First-principles data

Formula, Symmetry, System, Functional, Result
CdPdIr2O6, Cmmm, -, DFT (r2SCAN), volume 12 A^3/atom
anti-CdCl2-type cesium monoxide, -, "(11-20) face, 8.3 Å film", DFT (r2SCAN), surface ionization potential 2.0 eV